{"formula": "Hf1 N4 Zr2", "sg": "Cmcm", "case": "oxygen at an interstitial site", "xc": "r²SCAN", "remark": "with the framework broken", "O–host binding energy for a single guest atom [eV]": 0.36}